Task: estimate the r2SCAN+U result for Sc₂CrF₈ (C2/m, #12).
Answer: volume of the unit cell (Z = 2) 279.8 Å³